Computed values

When Ag₂AuNi in R3m is calculated with LDA, the magnetic moment is 0.17 μB/formula unit.